DFT results

At the HSE06 hybrid DFT level, RuRh3Pt4 (P4/mmm) shows a volume of the conventional unit cell (Z = 1) of 116.1 Å³.

At the GGA-PBEsol level, La5Cd2Sn (No. 140) shows a volume of the conventional unit cell of 970.7 Å³, a number of formula units Z of 4 and a volume per atom of 30.33 Å³.

At the r2SCAN meta-GGA level, LiIrAl2 (No. 225) shows a volume of the conventional unit cell of 216.2 Å³ and a number of formula units Z of 4.

According to mBEEF, Sc8Si (No. 139) has a volume of the conventional unit cell (18 atoms) of 413.5 Å³.

At the GGA-PBEsol level, TiW2 (No. 227) shows a volume of the conventional unit cell of 405.3 Å³ and a number of formula units Z of 8.

According to r2SCAN+rVV10, RuSbTe4 (No. 12) has a volume of the conventional unit cell of 699.1 Å³ and a number of formula units Z of 4.

At the SOGGA level, Ge5Si (No. 119) shows a volume of the conventional unit cell of 264.0 Å³ and a number of formula units Z of 2.

According to r2SCAN meta-GGA, ScHf2Zr3 (P-62m) has a volume of the conventional unit cell (6 atoms) of 139.0 Å³.

According to r2SCAN meta-GGA, PbCl2-type YbH2 has a volume of the conventional unit cell (12 atoms) of 131.5 Å³.

At the GGA-PBEsol level, HfVGa (No. 129) shows a volume of the conventional unit cell of 98.21 Å³ and a number of formula units Z of 2.

According to MACE-MPA-0+D3(BJ) (machine-learned potential), SrZrO3 (No. 127) has a volume of the conventional unit cell (Z = 2) of 141.7 Å³.

At the GGA-PBEsol level, IrRh3 (Pmmm) shows a volume of the conventional unit cell of 54.52 Å³ and a number of atoms in the cell of 4.

According to PBE+D3(BJ), WMoSe4 (No. 6) has a volume of the conventional unit cell of 242.2 Å³, a number of atoms in the cell of 12 and a volume per atom of 20.18 Å³.

At the r2SCAN meta-GGA level, Cs2Mg5Pb3 (No. 129) shows a volume of the conventional unit cell of 670.4 Å³ and a number of formula units Z of 2.

According to r2SCAN+rVV10, K2HfSb2O6 (P-3m1) has a volume of the conventional unit cell of 204.5 Å³, a number of atoms in the cell of 11 and a volume per atom of 18.59 Å³.

According to PBE+U, K5MnO4 (Pmn21) has a volume of the conventional unit cell of 395.2 Å³ and a number of formula units Z of 2.

According to r2SCAN meta-GGA, ThSi2-type BaGe2 has a volume of the conventional unit cell (12 atoms) of 338.1 Å³ and a volume per atom of 28.17 Å³.

At the GGA-PBEsol level, Ag4Te3SeS2 (No. 8) shows a volume of the conventional unit cell (20 atoms) of 500.9 Å³.

According to GGA-PBE, cubic CsHgCl3 (Pm-3m) has a volume of the conventional unit cell of 157.5 Å³ and a number of formula units Z of 1.

At the PET-MAD-S 1.6 (machine-learned potential) level, KTlZn2F6 (No. 225) shows a volume of the conventional unit cell of 543.8 Å³ and a number of formula units Z of 4.

According to r2SCAN+D3(BJ), C3H12AlN (No. 160) has a volume of the conventional unit cell (hexagonal axes) of 461.0 Å³, a number of atoms in the cell of 51 and a volume per atom of 9.039 Å³.

According to r2SCAN+rVV10, Ta3SIBr6 (P3m1) has a volume of the conventional unit cell of 283.7 Å³ and a number of atoms in the cell of 11.

At the LAK level, double perovskite Cs2AgAsCl6 (No. 225) shows a volume of the conventional unit cell of 1168 Å³ and a number of formula units Z of 4.

According to rev-vdW-DF2, Sb3Se4 (No. 12) has a volume of the conventional unit cell of 376.9 Å³ and a number of atoms in the cell of 14.

At the GGA-PBEsol level, Sn2NF4I (Pmmm) shows a volume of the conventional unit cell of 181.6 Å³ and a number of formula units Z of 1.

According to PW91, chalcopyrite CuAlSe2 has a volume of the conventional unit cell of 363.6 Å³ and a number of formula units Z of 4.

According to GGA-PBEsol, ZnCdIn4S8 (No. 216) has a volume of the conventional unit cell of 1230 Å³ and a number of formula units Z of 4.

According to WC, Mo3Rh2Cu3 (No. 115) has a volume of the conventional unit cell of 109.1 Å³ and a number of formula units Z of 1.

At the HISS level, Ga5As3Sb2 (No. 119) shows a volume of the conventional unit cell of 494.1 Å³, a number of formula units Z of 2 and a volume per atom of 24.70 Å³.

At the SevenNet-0 (machine-learned potential) level, La4In5O13 (Pbam) shows a volume of the conventional unit cell (44 atoms) of 640.7 Å³.

At the r2SCAN meta-GGA level, SrEuO2 (R-3m) shows a volume of the conventional unit cell (hexagonal axes) of 199.9 Å³ and a number of formula units Z of 3.

At the SevenNet-0+D3(BJ) (machine-learned potential) level, KLaSn2O6 (No. 38) shows a volume of the conventional unit cell of 271.5 Å³ and a number of formula units Z of 2.